palmierite-type Ba3(PO4)2; DFT-r2SCAN; computed E_g^dir: 5.97 eV
AgInW2O8 [C2/c], at 300 K; DFT-r2SCAN; median group velocity of heat-carrying phonons along the direction of lowest thermal conductivity: 1.6 km/s; median relaxation time τ of the heat carriers in the most thermally resistive direction: 12 ps